## NiFe2O4 (Imma)
derived from the RPA on the spins' coupling (on r2SCAN+U's orbitals) results
RPA stabilization energy of the lowest antiferro- or ferrimagnetic order over FM: 188 meV per magnetic atom